Compound, Method, Result
P63/mmc Nd(0001) on I-42d SiO2(101), r²SCAN+rVV10, minimum atom–atom distance between film and substrate 2.43 Å; dipole-induced potential shift at the interface -0.68 eV
Fm-3m Co(100)/I41md TaP(001) interface, r²SCAN+rVV10, minimum atom–atom distance between film and substrate 2.39 Å; Φ(film) − Φ(substrate) -0.0863 eV
Im-3m Ta(110)/R-3m RbLaO2(10-14) interface, r²SCAN+rVV10, minimum atom–atom distance between film and substrate 1.98 Å; dipole-induced potential shift at the interface 4.34 eV
P6/mmm NdGa2(0001)/P-3m1 BaMg2Sb2(0001) interface, r²SCAN+rVV10, minimum atom–atom distance between film and substrate 3.06 Å; dipole-induced potential shift at the interface 0.300 eV